First-principles data

crystal; symmetry; functional; result
C15 Laves phase BaPt2; -; DFT-r2SCAN; "unscreened Drude plasma frequency ħω_p 3.37 eV; position of the lowest plasmon resonance 11.67 eV; solar absorptance of an opaque sample 47 %; visible light transmittance of a 10 nm film 19 %; mean interband ε″ (800–2500 nm) 22"
Ti3Rh2Ga3; P-62m, hexagonal; DFT-r2SCAN; "unscreened Drude plasma frequency ħω_p 2.71 eV; minimum Drude plasma frequency over polarization directions 2.15 eV; position of the lowest plasmon resonance 14.21 eV; localized surface plasmon resonance quality factor −ε1/ε2 at 633 nm 0.17; solar absorptance of an opaque sample 39 %; visible light transmittance of a 10 nm film 21 %"
YAgZn; P63/mmc; DFT-r2SCAN; "unscreened Drude plasma frequency ħω_p 5.22 eV; position of the lowest plasmon resonance 12.24 eV; localized surface plasmon resonance quality factor −ε1/ε2 at 633 nm 1.3; solar absorptance of an opaque sample 31 %; visible light transmittance of a 10 nm film 46 %; width of the hyperbolic frequency range 0.00 eV"
Ag2Zn5; C2/m; DFT-r2SCAN; "unscreened Drude plasma frequency ħω_p 8.24 eV; minimum Drude plasma frequency over polarization directions 7.15 eV; position of the lowest plasmon resonance 10.87 eV; localized surface plasmon resonance quality factor −ε1/ε2 at 633 nm 1.0; solar absorptance of an opaque sample 20 %; visible light transmittance of a 10 nm film 17 %"
Fe15Ni; Pm-3m, cubic; DFT-r2SCAN; "unscreened Drude plasma frequency ħω_p 6.12 eV; position of the lowest plasmon resonance 7.08 eV; localized surface plasmon resonance quality factor −ε1/ε2 at 633 nm 0.11; solar absorptance of an opaque sample 38 %; visible light transmittance of a 10 nm film 24 %; mean interband ε″ (800–2500 nm) 22"
Sc2MgNbC; P4/mmm, tetragonal; DFT-r2SCAN; "unscreened Drude plasma frequency ħω_p 3.24 eV; minimum Drude plasma frequency over polarization directions 2.51 eV; position of the lowest plasmon resonance 8.26 eV; solar absorptance of an opaque sample 49 %; visible light transmittance of a 10 nm film 31 %; width of the hyperbolic frequency range 0.00 eV"
La2ScSnO; P4/mmm, tetragonal; DFT-r2SCAN; "unscreened Drude plasma frequency ħω_p 2.38 eV; minimum Drude plasma frequency over polarization directions 2.07 eV; position of the lowest plasmon resonance 8.66 eV; solar absorptance of an opaque sample 46 %; visible light transmittance of a 10 nm film 31 %; width of the hyperbolic frequency range 0.00 eV"
Rh2ZrIn; Fm-3m, cubic; DFT-r2SCAN; "unscreened Drude plasma frequency ħω_p 4.35 eV; position of the lowest plasmon resonance 13.82 eV; solar absorptance of an opaque sample 51 %; visible light transmittance of a 10 nm film 34 %; mean interband ε″ (800–2500 nm) 17"
Ca3Pd4As4; Pmmm, orthorhombic; DFT-r2SCAN; "unscreened Drude plasma frequency ħω_p 3.20 eV; minimum Drude plasma frequency over polarization directions 2.67 eV; position of the lowest plasmon resonance 14.35 eV; solar absorptance of an opaque sample 53 %; visible light transmittance of a 10 nm film 41 %; width of the hyperbolic frequency range 0.00 eV"
Sr2LaYSe4; P2/m; r2SCAN+rVV10; "unscreened Drude plasma frequency ħω_p 3.97 eV; minimum Drude plasma frequency over polarization directions 3.42 eV; position of the lowest plasmon resonance 1.89 eV; spectral width of the transmission window above the plasmon 0.00 eV; solar absorptance of an opaque sample 59 %; visible light transmittance of a 10 nm film 83 %"
CaAgAu2Ga; I-4m2, tetragonal; DFT-r2SCAN; "unscreened Drude plasma frequency ħω_p 5.61 eV; position of the lowest plasmon resonance 9.90 eV; localized surface plasmon resonance quality factor −ε1/ε2 at 633 nm 1.4; solar absorptance of an opaque sample 28 %; visible light transmittance of a 10 nm film 36 %; width of the hyperbolic frequency range 0.00 eV"
Ba5Pt2Ag; I4/mcm, tetragonal; DFT-r2SCAN; "unscreened Drude plasma frequency ħω_p 1.84 eV; minimum Drude plasma frequency over polarization directions 1.64 eV; position of the lowest plasmon resonance 7.40 eV; localized surface plasmon resonance quality factor −ε1/ε2 at 633 nm 0.26; solar absorptance of an opaque sample 46 %; visible light transmittance of a 10 nm film 47 %"
SrRuIrSi2; I-4m2, tetragonal; DFT-r2SCAN; "unscreened Drude plasma frequency ħω_p 3.96 eV; minimum Drude plasma frequency over polarization directions 3.46 eV; position of the lowest plasmon resonance 15.96 eV; solar absorptance of an opaque sample 53 %; visible light transmittance of a 10 nm film 33 %; width of the hyperbolic frequency range 0.00 eV"
Sr4NiRh3O12; Im-3m, cubic; r2SCAN+U; "unscreened Drude plasma frequency ħω_p 2.51 eV; position of the lowest plasmon resonance 1.12 eV; spectral width of the transmission window above the plasmon 0.00 eV; solar absorptance of an opaque sample 62 %; visible light transmittance of a 10 nm film 47 %; mean interband ε″ (800–2500 nm) 14"
La2Pt4CuSb3; P-4m2; DFT-r2SCAN; "unscreened Drude plasma frequency ħω_p 3.52 eV; minimum Drude plasma frequency over polarization directions 2.21 eV; position of the lowest plasmon resonance 13.16 eV; solar absorptance of an opaque sample 49 %; visible light transmittance of a 10 nm film 29 %; width of the hyperbolic frequency range 0.00 eV"
BaRh; R-3m; r2SCAN+rVV10; "unscreened Drude plasma frequency ħω_p 2.49 eV; minimum Drude plasma frequency over polarization directions 1.46 eV; position of the lowest plasmon resonance 6.94 eV; solar absorptance of an opaque sample 53 %; visible light transmittance of a 10 nm film 35 %; width of the hyperbolic frequency range 0.00 eV"
GaAl2; Fddd, orthorhombic; DFT-r2SCAN; "unscreened Drude plasma frequency ħω_p 11.18 eV; minimum Drude plasma frequency over polarization directions 10.75 eV; position of the lowest plasmon resonance 14.96 eV; localized surface plasmon resonance quality factor −ε1/ε2 at 633 nm 2.5; solar absorptance of an opaque sample 9 %; visible light transmittance of a 10 nm film 7 %"
Mn3Co; Cmcm, orthorhombic; DFT-r2SCAN; "unscreened Drude plasma frequency ħω_p 2.98 eV; minimum Drude plasma frequency over polarization directions 2.40 eV; position of the lowest plasmon resonance 14.95 eV; solar absorptance of an opaque sample 44 %; visible light transmittance of a 10 nm film 17 %; width of the hyperbolic frequency range 0.00 eV"
Sc2Rh5Ge; Pbam; DFT-r2SCAN; "unscreened Drude plasma frequency ħω_p 3.18 eV; minimum Drude plasma frequency over polarization directions 2.69 eV; position of the lowest plasmon resonance 11.28 eV; solar absorptance of an opaque sample 43 %; visible light transmittance of a 10 nm film 17 %; width of the hyperbolic frequency range 0.00 eV"
ScZr2; Cmcm, orthorhombic; DFT-r2SCAN; "unscreened Drude plasma frequency ħω_p 3.06 eV; minimum Drude plasma frequency over polarization directions 2.60 eV; position of the lowest plasmon resonance 6.92 eV; localized surface plasmon resonance quality factor −ε1/ε2 at 633 nm 0.02; solar absorptance of an opaque sample 40 %; visible light transmittance of a 10 nm film 18 %"
YCu5Zn7; Imm2, orthorhombic; DFT-r2SCAN; "unscreened Drude plasma frequency ħω_p 4.85 eV; minimum Drude plasma frequency over polarization directions 4.72 eV; position of the lowest plasmon resonance 12.93 eV; localized surface plasmon resonance quality factor −ε1/ε2 at 633 nm 1.1; solar absorptance of an opaque sample 25 %; visible light transmittance of a 10 nm film 31 %"
CoIr; P-6m2, hexagonal; DFT-r2SCAN; "unscreened Drude plasma frequency ħω_p 6.29 eV; minimum Drude plasma frequency over polarization directions 5.21 eV; position of the lowest plasmon resonance 14.15 eV; localized surface plasmon resonance quality factor −ε1/ε2 at 633 nm 0.22; solar absorptance of an opaque sample 32 %; visible light transmittance of a 10 nm film 9 %"
La2TiRh3As4; P-4m2, tetragonal; DFT-r2SCAN; "unscreened Drude plasma frequency ħω_p 2.67 eV; minimum Drude plasma frequency over polarization directions 0.69 eV; position of the lowest plasmon resonance 16.61 eV; solar absorptance of an opaque sample 50 %; visible light transmittance of a 10 nm film 30 %; width of the hyperbolic frequency range 0.00 eV"
La4Mg; I4/mmm; DFT-r2SCAN; "unscreened Drude plasma frequency ħω_p 3.06 eV; minimum Drude plasma frequency over polarization directions 2.28 eV; position of the lowest plasmon resonance 9.84 eV; localized surface plasmon resonance quality factor −ε1/ε2 at 633 nm 0.35; solar absorptance of an opaque sample 35 %; visible light transmittance of a 10 nm film 21 %"